At the r²SCAN+U level, weberite-type AlF7Na2Ni shows a principal EFG component Vzz at the Ni site of -1.81 ×10²¹ V/m², an EFG asymmetry parameter η at the Ni site of 0.05, a Ni quadrupolar coupling magnitude of 7.07 MHz, a max. NQR freq. (Ni) of 3.54 MHz, a principal EFG component Vzz at the Al site of 0.51 ×10²¹ V/m² and an EFG asymmetry parameter η at the Al site of 0.13. At the r²SCAN+rVV10 level, AgBr6CdK2 [P21/c] shows a principal EFG component Vzz at the K site of -0.71 ×10²¹ V/m², an EFG asymmetry parameter η at the K site of 0.35, a K quadrupolar coupling magnitude of 1.04 MHz, a max. NQR freq. (K) of 0.529 MHz, a principal EFG component Vzz at the Ag site of -6.19 ×10²¹ V/m² and an EFG asymmetry parameter η at the Ag site of 0.08.